Simulation summary

Compound	Space group	Case	measured	Functional	Remark	Result
zincblende cadmium selenide	F-43m, #216	-	CdSe (P63mc): hole mass 0.6 m_e	DFT (LDA)	-	hole effective mass (harmonic mean over directions) 0.102 mₑ
Bi3SbS2Te4	Pm	-	-	DFT (LDA)	doubtful: the gap is so narrow that the bands may be inverted	hole effective mass (harmonic mean over directions) 0.187 mₑ
monoclinic ordered Rb0.5K0.5AsF4	C2, #5	-	-	DFT (LDA)	doubtful	hole effective mass (harmonic mean over directions) 7.573 mₑ
LaLu3S4F4	Imm2	-	-	DFT-PBEsol	-	hole effective mass (harmonic mean over directions) 0.497 mₑ; G_VRH 46.57 GPa; polycrystalline Young's modulus (Hill) 122.1 GPa; highest zone-center phonon frequency of the computed cell 418.0 cm-1; enthalpy of mixing ΔH_mix from the P63/mmc end members LaSF and LuSF 18.71 meV/atom; VRH Poisson's ratio 0.311
Sr2MnSO6	Fm-3m	-	-	hybrid DFT (HSE06)	not the ground state; doubtful	hole effective mass (harmonic mean over directions) 0.891 mₑ
CaBeSe2	Cm	-	-	DFT-PBEsol	doubtful	hole effective mass (harmonic mean over directions) 1.067 mₑ
rhombohedral AgNCO	R3m, #160	cell parameters taken from NaNCO	-	DFT (LDA)	-	hole effective mass (harmonic mean over directions) 1.029 mₑ
rhombohedral sodium lithium antimonide NaLi2Sb	R3m, #160	-	-	LDA+SOC	doubtful	hole effective mass (harmonic mean over directions) 0.187 mₑ
cubic strontium titanium lead oxide Sr2TiPbO6	Fm-3m, #225	-	-	DFT (r2SCAN)	doubtful	hole effective mass (harmonic mean over directions) 1.182 mₑ
rhombohedral ordered Ga0.8Al0.2P	R3m, #160	-	-	DFT-PBEsol	-	hole effective mass (harmonic mean over directions) 0.230 mₑ; G_VRH 51.42 GPa; polycrystalline Young's modulus (Hill) 128.5 GPa; elastic tensor component C11 163.1 GPa; elastic tensor component C12 51.53 GPa
Ba3OSe2	P-3m1	-	-	OFR2	-	hole effective mass (harmonic mean over directions) 0.588 mₑ
tetragonal Rb2TeBr5Cl	I4, #79	-	-	r²SCAN+D3(BJ)-ATM	-	hole effective mass (harmonic mean over directions) 1.501 mₑ
ScSnIO6	P312	-	-	WC	doubtful	hole effective mass (harmonic mean over directions) 2.474 mₑ
orthorhombic ordered In0.2Al0.4Ga0.4As	Imm2, #44	-	-	DFT-PBEsol	-	hole effective mass (harmonic mean over directions) 0.131 mₑ; G_VRH 37.67 GPa; polycrystalline Young's modulus (Hill) 95.21 GPa; highest zone-center phonon frequency of the computed cell 353.2 cm-1; VRH Poisson's ratio 0.264; Vickers hardness (empirical model) 5.688 GPa
tetragonal cesium molybdenum fluoride Cs2MoF5	P4/mmm, #123	-	-	r²SCAN+D3(BJ)-ATM	not the ground state; doubtful	hole effective mass (harmonic mean over directions) 2.852 mₑ
orthorhombic calcium tantalum nitride Ca3TaN3	Cmcm, #63	-	-	BLYP	doubtful	hole effective mass (harmonic mean over directions) 0.616 mₑ
orthorhombic Li2HgSiS2Se2	Fmm2, #42	-	-	r²SCAN+SOC	doubtful	hole effective mass (harmonic mean over directions) 0.992 mₑ
rhombohedral CdGa4As4Se	R3m, #160	-	-	DFT (r2SCAN)	-	hole effective mass (harmonic mean over directions) 0.116 mₑ
monoclinic C7H7NO2S4	P21/c, #14	pressure: 1 GPa	-	HSE06+D3	doubtful	hole effective mass (harmonic mean over directions) 4.417 mₑ
tetragonal MgBeSi2P4	I-4, #82	-	-	MS1	-	hole effective mass (harmonic mean over directions) 0.442 mₑ
monoclinic C7H8S	P21, #4	-	-	rMS-RPBEl	-	hole effective mass (harmonic mean over directions) 6.660 mₑ
monoclinic C6H8N2O2	P21/c, #14	+2.4% equibiaxial strain in (001), other strain components zero	-	rVV10	-	hole effective mass (harmonic mean over directions) 3.160 mₑ; total energy per atom referenced to zero strain 1.092 meV/atom; average of the two in-plane principal stresses (tension taken as positive) 0.751 GPa
paraelectric thiourea (CH4N2S)	-	pressure: 8 GPa	-	r²SCAN+D3(BJ)	doubtful	hole effective mass (harmonic mean over directions) 0.970 mₑ
AlIn2GaP3Sb	Pm	-	-	DFT (r2SCAN)	-	hole effective mass (harmonic mean over directions) 0.178 mₑ; G_VRH 37.58 GPa; polycrystalline Young's modulus (Hill) 95.26 GPa; enthalpy of mixing ΔH_mix from the Amm2 end members In3GaP3Sb and Al3GaP3Sb 5.496 meV/atom; VRH Poisson's ratio 0.268; Vickers hardness (empirical model) 5.675 GPa
monoclinic sodium actinium yttrium selenide Na2AcYSe4	P2/m, #10	-	-	DFT (r2SCAN)	-	hole effective mass (harmonic mean over directions) 0.634 mₑ
rhombohedral ordered Mg0.2Zn0.8S0.4Se0.6	R3m, #160	-	-	DFT (r2SCAN)	-	hole effective mass (harmonic mean over directions) 0.387 mₑ
ZrGeO4	P4/nbm	+2% biaxial strain in the (001) plane	-	DFT (r2SCAN)	doubtful	hole effective mass (harmonic mean over directions) 1.089 mₑ
Föppl-structure lithium peroxide	-	-	-	GLLB-SC	doubtful	hole effective mass (harmonic mean over directions) 2.081 mₑ
cubic cesium rubidium potassium antimonide CsRbKSb	F-43m, #216	-	-	DFT (r2SCAN)	doubtful	hole effective mass (harmonic mean over directions) 0.846 mₑ
trigonal lead zinc telluride PbZnTe2	P3m1, #156	two-dimensional structure, layer count 2	-	r²SCAN+D3(BJ)	-	hole effective mass (harmonic mean over directions) 0.831 mₑ
tetragonal ordered GaAs0.2Sb0.8	I-4, #82	-	-	DFT (r2SCAN)	-	hole effective mass (harmonic mean over directions) 0.068 mₑ; G_VRH 36.73 GPa; polycrystalline Young's modulus (Hill) 90.80 GPa; elastic tensor component C11 99.86 GPa; elastic tensor component C12 33.18 GPa
tetragonal rubidium lithium calcium selenide RbLiCaSe2	I-4m2, #119	-	-	DFT-PBEsol	-	hole effective mass (harmonic mean over directions) 1.489 mₑ; G_VRH 5.30 GPa; polycrystalline Young's modulus (Hill) 14.44 GPa; elastic tensor component C11 38.90 GPa; elastic tensor component C12 11.15 GPa